With MACE-MPA-0 (machine-learned potential), we obtain for trigonal In2Al4P3As3 (space group P3m1) a cell volume (Z = 1) of 286.8 Å³.
Calculations on cubic Co6NiPt (space group Fm-3m) with r2SCAN meta-GGA yield a cell volume of 368.6 Å³ and a number of atoms in the cell of 32.
With r2SCAN meta-GGA, we obtain for tetragonal K4OBr2 (space group I4/mmm) a cell volume of 438.9 Å³ and a number of atoms in the cell of 14.
With r2SCAN meta-GGA, we obtain for orthorhombic Sr2Mn2FeCuP4 (space group Pccm) a cell volume of 377.4 Å³, a number of atoms in the cell of 20 and a volume per atom of 18.87 Å³.
With r2SCAN meta-GGA, we obtain for monoclinic Pb3TiO6 (space group Pm) a cell volume (20 atoms) of 298.0 Å³.
Calculations on rhombohedral Mg2CaHgTe4 (space group R3m) with SevenNet-l3i5 (machine-learned potential) yield a cell volume (hexagonal axes) of 700.1 Å³ and a number of atoms in the cell of 24.
With DFT-LDA, we obtain for tetragonal Al4NAs2P (space group I-4) a cell volume (16 atoms) of 285.8 Å³ and a volume per atom of 17.86 Å³.
Calculations on Mn4F13 (space group P1) with r²SCAN+rVV10 yield a cell volume (Z = 1) of 198.9 Å³ and a volume per atom of 11.70 Å³.
With DFT (PBEsol), we obtain for trigonal AgC2N3 a cell volume (Z = 3) of 261.3 Å³.
With HISS, we obtain for tetragonal SnZr3 (space group I4/mmm) a cell volume of 180.1 Å³ and a number of formula units Z of 2.
Calculations on hexagonal NaAuC2 (space group P-6m2) with DFT (PBEsol) yield a cell volume of 86.44 Å³ and a number of atoms in the cell of 4.
Calculations on orthorhombic SrBiO2Cl (space group Cmcm) with SevenNet-l3i5 (machine-learned potential) yield a cell volume of 420.0 Å³ and a number of atoms in the cell of 20.
Calculations on grossite CaAl4O7 with B3LYP yield a cell volume (48 atoms) of 606.7 Å³ and a volume per atom of 12.64 Å³.
Calculations on monoclinic Nb2V2Si3 (space group C2/m) with HSE12s+SOC yield a cell volume (14 atoms) of 200.3 Å³ and a volume per atom of 14.31 Å³.
Calculations on monoclinic Au2In2TeSe3 (space group C2) with DFT (PBEsol) yield a cell volume of 430.0 Å³ and a number of formula units Z of 2.
With PBE+D3(BJ), we obtain for hexagonal InGaSSe (space group P-6m2) a cell volume of 202.4 Å³ and a number of formula units Z of 2.
Calculations on Heusler HfCo2Ga with MACE-MPA-0 (machine-learned potential) yield a cell volume (Z = 4) of 215.8 Å³.
Calculations on CaZn2Cu3 (space group Cmmm) with r2SCAN meta-GGA yield a cell volume (12 atoms) of 188.2 Å³ and a volume per atom of 15.68 Å³.
With r²SCANh, we obtain for tetragonal Nb3Ir2PtAl2Sb (space group I-4m2) a cell volume (18 atoms) of 336.1 Å³ and a volume per atom of 18.67 Å³.
Calculations on 1T-ZrS2 with rev-vdW-DF2 yield a cell volume (Z = 1) of 67.38 Å³.
With DFT (PBEsol), we obtain for orthorhombic YSc3As3S (space group Amm2) a cell volume (16 atoms) of 321.5 Å³ and a volume per atom of 20.09 Å³.
Calculations on orthorhombic Mg3Hf2TiIr3Al3 (space group Imm2) with r2SCAN meta-GGA yield a cell volume of 381.1 Å³, a number of atoms in the cell of 24 and a volume per atom of 15.88 Å³.
With r2SCAN meta-GGA, we obtain for Ti4MoGeB2 (space group I4/mcm) a cell volume (Z = 4) of 429.1 Å³ and a volume per atom of 13.41 Å³.
With LAK, we obtain for AlGe2Sb (space group I-42d) a cell volume of 444.9 Å³ and a number of formula units Z of 4.
With r2SCAN meta-GGA, we obtain for orthorhombic LuCoGe (space group Pnma) a cell volume of 200.0 Å³, a number of formula units Z of 4 and a volume per atom of 16.67 Å³.
With DFT-LDA, we obtain for tetragonal CdPt5As (space group P4/mmm) a cell volume of 111.1 Å³ and a number of atoms in the cell of 7.
Calculations on Ru2PdPtO8 (space group Immm) with r2SCAN meta-GGA yield a cell volume of 255.3 Å³, a number of formula units Z of 2 and a volume per atom of 10.64 Å³.
With rev-vdW-DF2, we obtain for rhombohedral SnSb2Te4 (space group R-3m) a cell volume (hexagonal axes) of 685.3 Å³ and a number of formula units Z of 3.
With HSE06 hybrid DFT, we obtain for monoclinic Pb3ZnSTe2Se (space group Pm) a cell volume (Z = 1) of 250.2 Å³.
Calculations on GaBNP (space group Pmn21) with WC yield a cell volume (8 atoms) of 94.35 Å³ and a volume per atom of 11.79 Å³.
With r2SCAN meta-GGA, we obtain for CaGaSn (space group P63/mmc) a cell volume (Z = 4) of 306.8 Å³.
With r2SCAN meta-GGA, we obtain for tetragonal MgTi4N5 (space group I4/m) a cell volume of 189.8 Å³, a number of formula units Z of 2 and a volume per atom of 9.490 Å³.